Calculated properties

1. Y2TaNbO8 (space group C2): DFT-PBEsol cell volume 289.8 Å³, number of formula units Z 2